When triclinic V$_{4}$Nb$_{2}$O$_{9}$ (space group P1, no. 1) is calculated with HSE06 hybrid DFT, the calculated band gap E$_{g}$ is 1.00 eV.
When PdAg4Zn5 (space group P4/mmm) is calculated with r2SCAN meta-GGA, the C11 is 121 GPa, the C12 is 113 GPa, the C13 is 112 GPa, the C33 is 118 GPa, the C44 is 64.0 GPa and the C66 is 66.5 GPa.
We ran r²SCAN's bands fitted to HSE06's (with spin-orbit coupling) on rhombohedral ZnMg$_{4}$Se$_{5}$ (space group R3m, no. 160) and found that its HSE06 band gap of the underlying bands, including spin–orbit coupling is 2.93 eV.
We ran r2SCAN meta-GGA on Ca4IrBi (space group C2/c) and found that its resistivity–mean free path product along the worst axis is 71.5 ×10⁻¹⁶ Ω m².
We ran DFT (PBEsol) on cubic W$_{6}$SiAs (space group Pm-3, no. 200) (using the V$_{6}$SiAs cell parameters) and found that its electrical resistivity at 300 K is 9.4 μΩ·cm.
We ran r2SCAN meta-GGA on orthorhombic RhNb$_{2}$Ti$_{5}$ (space group Fmm2, no. 42) and found that its principal EFG component V$_{zz}$ at the Nb site is 4.21 ×10²¹ V/m², its η of the EFG at Nb is 0.63, its absolute value of the nuclear quadrupole coupling constant of niobium is 32.6 MHz, its highest NQR transition frequency for Nb is 5.25 MHz, its principal EFG component V$_{zz}$ at the Rh site is -1.83 ×10²¹ V/m² and its η of the EFG at Rh is 0.55.
When a defect pair of a nitrogen vacancy defect and aluminum at the silicon position in β-Si$_{3}$N$_{4}$ (space group P6$_{3}$/m, no. 176) is calculated with r2SCAN meta-GGA (remark: at or just beyond a band edge in HSE06), the (-2/-3) level relative to the valence band maximum is 5.44 eV.
We ran r2SCAN meta-GGA on Mn6GeSi (space group P4/mmm) and found that its electron occupation of the 3d subshell per manganese atom is 5.8, its E$_{F}$-referenced center of mass of the occupied Mn 3d partial DOS is -2.76 eV, its electron occupation of the 4s subshell per germanium atom is 1.5, its E$_{F}$-referenced center of mass of the occupied Ge 4s partial DOS is -10.01 eV, its electron occupation of the 4p subshell per germanium atom is 3.4 and its E$_{F}$-referenced center of mass of the occupied Ge 4p partial DOS is -4.36 eV.
When hexagonal Be$_{3}$ZnRbF$_{9}$ (space group P-6c2, no. 188) is calculated with r²SCAN+SOC, the valence-band spin splitting is 0.00 meV and the SOC-induced conduction-band spin splitting is 0.00 meV.
We ran HSE06 hybrid DFT on a defect pair of titanium at the hafnium position and nitrogen at the oxygen position in monoclinic HfO$_{2}$ (space group P2$_{1}$/c, no. 14) (remark: the host may rearrange around N_O(+3)) and found that its binding energy E$_{b}$ for $\mathrm{N_{O}}^{•••}$ + $\mathrm{Ti_{Hf}}^{×}$ -> ($\mathrm{N_{O}}$-$\mathrm{Ti_{Hf}}$)$^{•••}$ (energy released on pairing) is 1.24 eV.
When LuTaO4 (space group I41/a) is calculated with PET-OMat-S (machine-learned potential), the elastic constant C$_{11}$ is 267.8 GPa, the elastic constant C$_{12}$ is 133.6 GPa, the elastic constant C$_{13}$ is 66.70 GPa, the elastic constant C$_{33}$ is 217.8 GPa and the elastic constant C$_{44}$ is 22.55 GPa.
When Pb2(SO4)F2 (space group C2/c) is calculated with r2SCAN meta-GGA, the average net Bader charge per Pb atom is 1.61 e, the average net Bader charge per S atom is 4.06 e, the average net Bader charge per O atom is -1.42 e and the average net Bader charge per F atom is -0.80 e.
When orthorhombic Fe$_{3}$U$_{2}$Si$_{5}$ (space group Ibam, no. 72) is calculated with r2SCAN meta-GGA, the K$_{0}$ is 128 GPa.
When orthorhombic TaZr$_{2}$Mg (space group Cmmm, no. 65) is calculated with r2SCAN meta-GGA, the density of states at the Fermi level with spin-orbit coupling is 0.77 per eV per atom and the spin-orbit-corrected cohesive energy E$_{coh}$ is 5.02 eV atom⁻¹.
We ran r²SCAN+rVV10 on orthorhombic MnYRbSe$_{3}$ (space group Cmcm, no. 63) and found that its average Bader volume of Rb is 28.3 Å³, its average Bader volume of Y is 15.1 Å³, its average Bader volume of Mn is 14.2 Å³ and its average Bader volume of Se is 37.9 Å³.
We ran DFT (PBEsol) on Br substituting for C in CV2 (space group P-3m1) (1 in 9) and found that its N(E) within ~0.4 eV of E$_{F}$ is 0.700 states/eV per atom.
When C15H18N2O (space group P1) is calculated with r²SCAN+rVV10, the electron occupation of the 2p subshell per carbon atom is 2.8, the C 2p-band center vs. VBM (occupied states) is -4.86 eV, the electron occupation of the 1s subshell per hydrogen atom is 0.7, the H 1s-band center vs. VBM (occupied states) is -5.67 eV, the electron occupation of the 2p subshell per oxygen atom is 4.3 and the O 2p-band center vs. VBM (occupied states) is -4.07 eV.
We ran r²SCAN and r²SCAN+rVV10 on orthorhombic GeAsTe (space group Pnna, no. 52) and found that its static relative permittivity is 12.2.
When a neutral titanium vacancy defect in orthorhombic Ti$_{4}$GeSi$_{7}$ (space group I2$_{1}$2$_{1}$2$_{1}$, no. 24) (4c site (0, 0.25, 0.88), under Ti-rich conditions) is calculated with r2SCAN meta-GGA, the formation energy before relaxation is 4.18 eV and the net magnetic moment change Δμ is 0.0 μ_B.
We ran r²SCAN+rVV10 on cubic KNiF$_{3}$ (110) covered by orthorhombic GdScO$_{3}$ (001) and found that its ideal work of separation is 2.36 J m-2, its shortest nearest-neighbor distance across the interface is 1.97 Å and its interface dipole is -0.41 eV.
When Zr2RhAl3 (space group R-3m) is calculated with r2SCAN meta-GGA, the reflectivity at 450 nm is 48 %, the reflectivity at 550 nm is 53 %, the reflectivity at 633 nm is 60 % and the reflectivity at 650 nm is 61 %.
When Cs2Y2UTe6 (space group C2/m) is calculated with r²SCAN+rVV10, the ΔE to next VB (same spin) is 0.00 eV.
We ran r2SCAN meta-GGA on rhombohedral NbTi$_{4}$C$_{3}$N$_{2}$ (space group R-3m, no. 166) and found that its principal EFG component V$_{zz}$ at the Nb site is -1.02 ×10²¹ V/m², its η of the EFG at Nb is 0.00, its absolute value of the nuclear quadrupole coupling constant of niobium is 7.85 MHz, its highest NQR transition frequency for Nb is 1.31 MHz, its principal EFG component V$_{zz}$ at the N site is -0.29 ×10²¹ V/m² and its η of the EFG at N is 0.00.
We ran r2SCAN meta-GGA on tetragonal Ag$_{2}$SrO$_{4}$ (space group I4$_{1}$/a, no. 88) and found that its principal EFG component V$_{zz}$ at the O site is -13.6 ×10²¹ V/m², its η of the EFG at O is 0.69, its absolute value of the nuclear quadrupole coupling constant of oxygen is 8.42 MHz and its highest NQR transition frequency for O is 2.35 MHz.